DFT results

* TlMnNpS4 (space group No. 11): DFT-r2SCAN energy above the hull (EAH) 99 meV per atom, atomisation energy per atom 4.22 eV/atom, D(E_F) 0.16 per eV per atom, unrenormalised electronic heat capacity coefficient 2.59 mJ/(mol K²), crystal density 6.07 g/cm³, formation enthalpy with spin-orbit coupling -1.117 eV/atom
* CsV2Br8 (space group No. 2): r2SCAN+U+rVV10 energy above the hull (EAH) 86 meV per atom, D(E_F) 0.40 per eV per atom, unrenormalised electronic heat capacity coefficient 10.4 mJ/(mol K²), crystal density 3.91 g/cm³
* Sr6Pd2Zn (space group No. 162): DFT-r2SCAN energy above the hull (EAH) 53 meV per atom, atomisation energy per atom 2.59 eV/atom, D(E_F) 0.38 per eV per atom, unrenormalised electronic heat capacity coefficient 8.10 mJ/(mol K²), crystal density 3.65 g/cm³
* BaSrPdAg (space group No. 38): DFT-r2SCAN energy above the hull (EAH) 16 meV per atom, atomisation energy per atom 3.13 eV/atom, D(E_F) 0.46 per eV per atom, unrenormalised electronic heat capacity coefficient 4.36 mJ/(mol K²), crystal density 5.83 g/cm³